Calculated properties

orthorhombic La3B4 in Immm by DFT (r2SCAN) => energy of formation -0.4 eV/atom
rhombohedral CaIn2P2 in R-3m by DFT (r2SCAN) => energy of formation -0.8 eV/atom
tetragonal TaMoCo4Al2 in P4/mmm by WC (remark: doubtful: it includes the strain energy of another functional's geometry) => energy of formation -0.3 eV/atom
Ag2SiTe3 in Imm2 by DFT (LDA) (remark: doubtful: it includes the strain energy of another functional's geometry) => energy of formation 0.0 eV/atom
witherite (BaCO3) in Pnma by vdW-DF-cx => energy of formation -2.4 eV/atom; vs observed: formation enthalpy = -1216.3 kJ/mol, or -2.5212 eV/atom (witherite, 298 K)
PbAcAgS3 in P21/m by r2SCAN+rVV10 => energy of formation -1.3 eV/atom
triclinic Cu2ZnIrO6 in P1 by r2SCAN+U => energy of formation -0.9 eV/atom
Pa3NpN7 in Cmcm by DFT (r2SCAN) => energy of formation -1.8 eV/atom